Calculated properties

CrCo4Ga3 (P4/mmm) by PBEsol+DMFT → maximum long-time d-shell magnetic moment in the paramagnetic phase 1.847 μB, largest equal-time local magnetic moment of any d shell 2.624 μB
Y₂CoNi intermetallic (P4/mmm) by PBEsol+DMFT → maximum long-time d-shell magnetic moment in the paramagnetic phase 0.589 μB, largest equal-time local magnetic moment of any d shell 1.540 μB, quasiparticle mass renormalization 1.909
CoPtCuAl5 (P4mm), (110) surface, 4.0 Å film by PBEsol+DMFT → maximum long-time d-shell magnetic moment in the paramagnetic phase 0.543 μB, largest equal-time local magnetic moment of any d shell 1.425 μB, quasiparticle mass renormalization 1.662
Mo2Si3C5 (R3m), -1% biaxial strain in the (0001) plane by PBEsol+DMFT → maximum long-time d-shell magnetic moment in the paramagnetic phase 0.220 μB, largest equal-time local magnetic moment of any d shell 1.739 μB, quasiparticle mass renormalization 1.146
Ti₃GeN₂ (P6₃/mmc), (112̄0) in-plane biaxial strain of -2.25% by PBEsol+DMFT → maximum long-time d-shell magnetic moment in the paramagnetic phase 0.059 μB, largest equal-time local magnetic moment of any d shell 1.549 μB, quasiparticle mass renormalization 1.168
lanthanum cobalt carbide LaCoC₂ (P4/nmm) by PBEsol+DMFT → maximum long-time d-shell magnetic moment in the paramagnetic phase 0.145 μB, largest equal-time local magnetic moment of any d shell 1.445 μB, quasiparticle mass renormalization 1.308
Mn₂Mo₂Cr₃Ru intermetallic (Pmmm), at a pressure of 9 GPa by PBEsol+DMFT → maximum long-time d-shell magnetic moment in the paramagnetic phase 2.607 μB, largest equal-time local magnetic moment of any d shell 3.047 μB
Co₃PtNi₃ intermetallic (P6₃/m), (0001) facet, 6.1 Å thin film by PBEsol+DMFT → maximum long-time d-shell magnetic moment in the paramagnetic phase 1.551 μB, largest equal-time local magnetic moment of any d shell 1.865 μB, quasiparticle mass renormalization 3.961
delafossite RhPdO₂ by PBEsol+DMFT → maximum long-time d-shell magnetic moment in the paramagnetic phase 0.090 μB, largest equal-time local magnetic moment of any d shell 1.033 μB, quasiparticle mass renormalization 1.275
Co3Pt2Pd2Ni (P-4m2) by PBEsol+DMFT → maximum long-time d-shell magnetic moment in the paramagnetic phase 1.772 μB, largest equal-time local magnetic moment of any d shell 1.966 μB
tetragonal rutile VO₂ by PBEsol+DMFT → maximum long-time d-shell magnetic moment in the paramagnetic phase 0.646 μB, largest equal-time local magnetic moment of any d shell 1.573 μB
Ca₂RhPt₃ intermetallic (R3̄m), +2.25% [11̄00]/[0001] shear strain by PBEsol+DMFT → maximum long-time d-shell magnetic moment in the paramagnetic phase 0.056 μB, largest equal-time local magnetic moment of any d shell 1.124 μB, quasiparticle mass renormalization 1.056
BaRuO₄F (C2/m) by PBEsol+DMFT → maximum long-time d-shell magnetic moment in the paramagnetic phase 0.530 μB, largest equal-time local magnetic moment of any d shell 1.716 μB
cobalt palladium selenide Co₂PdSe₄ (P1), ordered Cm structure by PBEsol+DMFT → maximum long-time d-shell magnetic moment in the paramagnetic phase 0.292 μB, largest equal-time local magnetic moment of any d shell 1.433 μB, quasiparticle mass renormalization 1.336
chromium rhodium arsenide CrRhAs (P6̄2m) by PBEsol+DMFT (remark: not the ground state) → maximum long-time d-shell magnetic moment in the paramagnetic phase 3.850 μB, largest equal-time local magnetic moment of any d shell 4.019 μB
Co₆Cu intermetallic (C2/m) by PBEsol+DMFT → maximum long-time d-shell magnetic moment in the paramagnetic phase 0.783 μB, largest equal-time local magnetic moment of any d shell 1.605 μB, quasiparticle mass renormalization 2.185
ZrCo₇ intermetallic (Fm3̄m) by PBEsol+DMFT → maximum long-time d-shell magnetic moment in the paramagnetic phase 0.753 μB, largest equal-time local magnetic moment of any d shell 1.666 μB, quasiparticle mass renormalization 2.100
barium tantalum chromium oxide Ba₃Ta₂CrO₉ (P3̄m1), under uniaxial strain of +2% in the [0001] direction by PBEsol+DMFT → maximum long-time d-shell magnetic moment in the paramagnetic phase 2.796 μB, largest equal-time local magnetic moment of any d shell 2.950 μB
Mg3Zr2Ru (P4/mmm) by PBEsol+DMFT → maximum long-time d-shell magnetic moment in the paramagnetic phase 0.087 μB, largest equal-time local magnetic moment of any d shell 1.485 μB, quasiparticle mass renormalization 1.023
Mo₃VSe₃Te₅ (P3m1) by PBEsol+DMFT → maximum long-time d-shell magnetic moment in the paramagnetic phase 0.801 μB, largest equal-time local magnetic moment of any d shell 1.996 μB
La₄Ru₄Si₃Ge (I4mm), at a pressure of 1.5 GPa by PBEsol+DMFT → maximum long-time d-shell magnetic moment in the paramagnetic phase 0.060 μB, largest equal-time local magnetic moment of any d shell 1.455 μB, quasiparticle mass renormalization 1.044
MnCo₇ intermetallic (Fm3̄m), at a pressure of 9 GPa by PBEsol+DMFT → maximum long-time d-shell magnetic moment in the paramagnetic phase 1.852 μB, largest equal-time local magnetic moment of any d shell 2.629 μB, quasiparticle mass renormalization 2.156
rubidium cobalt gallium fluoride RbCoGaF₆ (P3̄1m) by PBEsol+DMFT → maximum long-time d-shell magnetic moment in the paramagnetic phase 2.908 μB, largest equal-time local magnetic moment of any d shell 2.923 μB
TaRuCoAl intermetallic (F4̄3m), Si incorporated on the Al sublattice (Si_Al), 1-in-8 replacement by PBEsol+DMFT → maximum long-time d-shell magnetic moment in the paramagnetic phase 0.636 μB, largest equal-time local magnetic moment of any d shell 1.503 μB
Ta₃W₆NbMo₂ intermetallic (Immm) by PBEsol+DMFT → maximum long-time d-shell magnetic moment in the paramagnetic phase 0.085 μB, largest equal-time local magnetic moment of any d shell 1.713 μB, quasiparticle mass renormalization 1.018
Nb2Mo3N5 (P-6m2) by PBEsol+DMFT → maximum long-time d-shell magnetic moment in the paramagnetic phase 0.107 μB, largest equal-time local magnetic moment of any d shell 1.691 μB, quasiparticle mass renormalization 1.106
barium chromium niobium oxide Ba₂CrNbO₆ (Fm3̄m), Co incorporated on the Cr sublattice (Co_Cr), 1-in-4 replacement by PBEsol+DMFT (remark: not the ground state) → maximum long-time d-shell magnetic moment in the paramagnetic phase 3.761 μB, largest equal-time local magnetic moment of any d shell 3.793 μB
Zr₁₀CrSb₄As (C2), neutral Zr vacancy (V_Zr) (6-fold site), periodic cell with 32 atoms by PBEsol+DMFT → maximum long-time d-shell magnetic moment in the paramagnetic phase 0.480 μB, largest equal-time local magnetic moment of any d shell 2.140 μB
zirconium vanadium selenide ZrVSe₄ (P2/m), As incorporated on the Se sublattice (As_Se) (next to 1 V and 2 Zr), with 12.5% arsenic by PBEsol+DMFT → maximum long-time d-shell magnetic moment in the paramagnetic phase 1.110 μB, largest equal-time local magnetic moment of any d shell 2.048 μB
FePt2Ni (P4/mmm), +6.75% shear strain between [110] and [001] by PBEsol+DMFT → maximum long-time d-shell magnetic moment in the paramagnetic phase 2.817 μB, largest equal-time local magnetic moment of any d shell 2.980 μB
Pt₆Mn₅Fe intermetallic (C2/m) by PBEsol+DMFT (remark: not the ground state) → maximum long-time d-shell magnetic moment in the paramagnetic phase 3.791 μB, largest equal-time local magnetic moment of any d shell 3.912 μB
PdAu2F5 (C2/m), -1% uniaxial strain along [100] by PBEsol+DMFT → maximum long-time d-shell magnetic moment in the paramagnetic phase 1.730 μB, largest equal-time local magnetic moment of any d shell 1.804 μB